Calculated properties

Within HSE12s, NbTaTi2C4 (Pmm2, No. 25) is found to have a density of states within about 0.4 eV of the Fermi level of 0.237 states/eV per atom.
Pt2VTa (P4/mmm, No. 123) was studied in r2SCAN, where its density of states within about 0.4 eV of the Fermi level equals 0.672 states/eV per atom, its highest zone-centre vibration of the computed cell equals 251.8 cm⁻¹ and its energy of mixing from VPt and TaPt in the P4/mmm structure equals -11.85 meV/atom.
Within rVV10, OI2 (I4_1/amd, No. 141) is found to have a density of states within about 0.4 eV of the Fermi level of 0.772 states/eV per atom.
Within BEEF-vdW, Co2AlGa3 (Pn-3m) is found to have a density of states within about 0.4 eV of the Fermi level of 0.646 states/eV per atom and an energy of mixing from CoAl2 and CoGa2 in the Fm-3m structure of -1.006 meV/atom.